Simulation summary

compound	space group	method	least direct gap by evGW0 [eV]
AlBe2LiSe4	I-4, no. 82	evGW0 from r²SCAN	4.51